First-principles data

1. α-Sn [Fd-3m]: DFT (LDA) unit cell volume (8 atoms) 269.5 Å³, volume per atom 33.68 Å³
2. γ-LiFeO2: MACE-MPA-0 (machine-learned potential) unit cell volume (16 atoms) 153.5 Å³